First-principles data

formula; symmetry; functional; result
sodium chloride; -; PET-OMAD-S (machine-learned potential); "volume of the conventional unit cell 176.6 Å³; number of atoms in the cell 8"
Ag1 Bi2 Mn2 Na1; P4mm, no. 99; r2SCAN+rVV10; "volume of the unit cell 141.2 Å³; number of formula units Z 1"
At5 Cs2 Li3; C2/m, no. 12; DFT (r2SCAN); "conventional cell volume (20 atoms) 855.6 Å³; volume per atom 42.78 Å³"
BaCaTi2O6; Fm-3m; PET-OMAD-S (machine-learned potential); "unit cell volume 478.9 Å³; number of atoms in the cell 40"